* co-substituted AuSn2 (Ag on 3/8 Au sites, Al on 5/16 Sn sites): DFT (r2SCAN) (remark: it fails the test of stability) reaction volume change ΔV/V0 (elements → compound) 4.64 %, ΔfH -0.0676 eV/atom, energy relative to the lowest-energy decomposition products 0.13 eV/atom
* NiAl3 with Fe on 2 of 8 Ni sites and Ga on 10 of 24 Al sites: DFT (r2SCAN) (remark: it fails the test of stability) reaction volume change ΔV/V0 (elements → compound) -7.41 %, ΔfH -0.277 eV/atom, energy relative to the lowest-energy decomposition products 0.069 eV/atom